Calculated properties

PtSc2Sb [#38]
functional: r2SCAN meta-GGA
reflectance (λ = 450 nm): 45 %
reflectance (λ = 550 nm): 53 %
reflectance (λ = 633 nm): 49 %
reflectance (λ = 650 nm): 47 %

GaV4C2P [#187]
functional: r2SCAN meta-GGA
Im ε_inter at ħω = 3 eV: 14
Im ε_inter at ħω = 5 eV: 14

TiYF7 [#14]
functional: r2SCAN meta-GGA
energy above the ground-state hull: 0.0 meV/atom
cohesive energy (E_coh): 5.71 eV/atom
density: 3.62 g/cm3

In2ZnCu2S5 [#8]
functional: HSE06 hybrid DFT
calculated band gap: 1.16 eV